* FeCuGa₂ (Fm3̄m, cubic): r2SCAN total magnetic moment per atom 0.00 μB/atom
* Ba₂Ir₃O₉ (I23, cubic): r2SCAN total magnetic moment per atom 0.00 μB/atom